First-principles data

Re3Tc (P63/mmc, no. 194) by LDA → unit cell volume (Z = 2) 113.6 Å³, volume per atom 14.20 Å³
Ni5OF8 (P-1, no. 2) by r2SCANh → unit cell volume 307.7 Å³, number of atoms in the cell 28
NbW2TaSi5 (Cm) by r2SCAN → conventional cell volume 267.2 Å³, number of atoms in the cell 18
PaSiO4F (C2/m, no. 12) by r2SCAN → unit cell volume 395.6 Å³, number of atoms in the cell 28